{"compound": "Bi4CdGa4Se", "space_group": "R3m", "method": "r2SCAN", "volume of the conventional unit cell (hexagonal axes, Z = 3) [Å³]": 943.4, "volume per atom [Å³]": 31.45}